Computed values

According to r2SCAN, KBe2(BO3)F2 (potassium beryllium fluoroborate) (R32) (remark: signs depend on the cell's orientation) has an electronic term of the EO tensor element r11 of 0.43 pm/V and an electronic term of the EO tensor element r41 of 0.00 pm/V. At the r2SCAN level, Sr5Si2As (I4/mcm) shows a K/G of 1.38, a longitudinal wave velocity of 4.37 km s⁻¹, a transverse wave speed cT of 2.65 km s⁻¹, a mean sound speed of 2.93 km s⁻¹, a Debye temperature of 276 K and a glass limit of κ_lat of 0.54 W m-1 K-1. According to vdW-DF-cx, the neutral Sn(Pd) defect in PdSnS (Pca21) (24-atom supercell, referenced to the pure elements) (remark: doubtful: it includes the strain energy of another functional's geometry) has an E_f of 1.6 eV. According to HSE06+D3(BJ), TiSn2Se6 (C2/m) has a calculated energy gap of 0.5 eV. According to r2SCAN+rVV10, Ba4Zr3PbO12 (Im-3m) has a volume per atom of 15 A^3/atom. According to r2SCAN, Ru4Co(0001) (R-3m) (10.6 Å thick) (remark: doubtful) has a maximum spin magnetic moment on a single atom of 1.961 μB. At the r2SCAN level, PrRh3C (Pm-3m) shows a volume-normalized absorption cross section of a small nanosphere in water (400–700 nm) of 10 μm²/μm³ and a volume-normalized absorption cross section of a small nanosphere in water (700–1350 nm) of 3.7 μm²/μm³. At the r2SCAN+U level, VO(SeO3) (P21/c) (at 300 K) shows a 50% thermal conductivity accumulation frequency of 71 1/cm and a 90% thermal conductivity accumulation frequency of 322 1/cm. At the r2SCAN level, PbBe2(PO4)2 (P21/c) shows an elastic constant C46 of -5.5 GPa. According to r2SCANh, PbTi3O7 (I-4m2) has a calculated energy gap of 2.6 eV. At the HSE12 level, WNi8 (I4/mmm) shows a volume per atom of 11 A^3/atom. At the HSE06 level, Rb2H2Te (C2/c) shows a calculated energy gap of 4.0 eV. According to r2SCAN, Ti5TaC6 (C2/m) (remark: metallic, and in good metals electrons carry most of the heat) has an electronic thermal conductivity from the Wiedemann–Franz law at 300 K of 55 W m-1 K-1, a K/G of 1.32, a longitudinal wave velocity of 9.16 km s⁻¹, a transverse wave speed cT of 5.63 km s⁻¹, a mean sound speed of 6.21 km s⁻¹, a Debye temperature of 850 K and a glass limit of κ_lat of 2.4 W m-1 K-1. According to r2SCAN+rVV10, Rb2CdSnSe4 (I-42m) has an electron effective mass m* of 0.33 mₑ. According to MS2, Lu (P63/mmc) has a magnetic moment of 0.0 μB per atom. At the r2SCAN+rVV10 level, TlCdBr3 (Pnma) shows an rms displacement of Tl along the a axis at 298 K of 0.204 angstrom, an rms displacement of Tl along the b axis at 298 K of 0.167 angstrom, an rms thermal displacement of Tl atoms parallel to c at 298 K of 0.174 angstrom, an rms displacement of Cd along the a axis at 298 K of 0.161 angstrom, an rms displacement of Cd along the b axis at 298 K of 0.127 angstrom and an rms thermal displacement of Cd atoms parallel to c at 298 K of 0.148 angstrom. According to r2SCAN+rVV10, Ag2SnGeSe4 (Pmn21) has a bulk modulus K of 41 GPa. At the HSE06 + SOC level, CB electrons in PtSe (P42/mmc) shows a peak thermoelectric power factor per relaxation time at 300 K for a thermopower magnitude of 100 μV/K or more of 4.0 ×10¹⁰ W/(m K² s) and a peak thermoelectric power factor per relaxation time at 600 K for a thermopower magnitude of 100 μV/K or more of 27 ×10¹⁰ W/(m K² s). At the r2SCAN+U level, Mo2(PO4)(P2O7) (C2) shows a volume per atom of 14 A^3/atom. According to HSE06, Mg3VO4 (Cmmm) has a largest atomic magnetic moment of 2.20 μB, a volume magnetization μ0M of 0.00 T and a lowest energy among non-FM spin configurations, referenced to FM of -145 meV per magnetic atom. According to r2SCAN, Ti5Sn2 (R-3m) has a magnetic moment of 0.0 μB per atom. According to HSE06, K2Co3V2O8(OH)2 (C2/m) has a calculated energy gap of 3.9 eV. At the AM05 level, LaIr2SnSi (I4mm) (lattice parameters set to LaIr2GeSi values) shows a density of states N(E) averaged over approximately EF ± 0.2 eV of 0.385 states/eV per atom. At the r2SCAN+rVV10 level, Cs3InSe3 (C2/m) shows an effective hole mass mh parallel to [101] of 3.5 mₑ, a hole mass along an axis tilted 8° from [10−1] of 7.4 mₑ and a hole effective mass along the b axis of 10 mₑ.